DFT results

formula & space group & system & theory & remark & surface energy per unit area [J m⁻²] & expt. \\
\hline
rhombohedral Pd3Sn2Se2(01-15) surface & R-3m & - & r2SCAN+rVV10 & - & 0.74 & - \\
orthorhombic Ti2TaO2N(010) surface & Amm2 & - & PBEsol & - & 2.11 & - \\
R8 Ge(10-11) surface & - & - & r2SCAN & - & 0.77 & Ge (Fd-3m): surface energy = 1.06 J/m² ({111} implied) \\
NdNiAl & P-62m & (21-31) surface, no spin & r2SCAN & - & 1.33 & - \\
cubic CoScTe(331) surface & F-43m & spin-paired calculation & r2SCAN & may be polar & 1.39 & - \\
triclinic Ba2Cu2CrF12(001) surface & P-1 & terminated by F over F & r2SCAN & - & 0.60 & - \\
orthorhombic SrCdO2(011) surface & Pnma & - & r2SCAN & - & 1.05 & - \\
spinel Y2ZnSe4(210) surface & - & - & r2SCAN+rVV10 & - & 0.77 & - \\
tetragonal TiIn2(112) surface & I4_1/amd & - & r2SCAN & - & 0.96 & - \\
tetragonal Ca3V2O8(112) surface & I4_122 & - & r2SCAN & - & 1.16 & - \\
Tl2PdAs4Se6S2 & P-1 & (010) surface & r2SCAN+rVV10 & - & 0.34 & - \\
MoP2S2 & P3m1 & (10-14) surface & r2SCAN+rVV10 & may be polar & 1.06 & - \\
orthorhombic Zn2GaGeSiAs5(051) surface & C222_1 & - & r2SCAN+rVV10 & - & 0.90 & - \\
CdV2O6 & Pbcn & (010) surface & r2SCAN & - & 0.52 & - \\
rock-salt SnSb & Fm-3m & (110) surface, ending in half a plane of SnSb over SnSb & r2SCAN+rVV10 & - & 0.65 & - \\
monoclinic K2CuHgSiAs3(11-1) surface & Pm & - & r2SCAN+rVV10 & - & 0.36 & - \\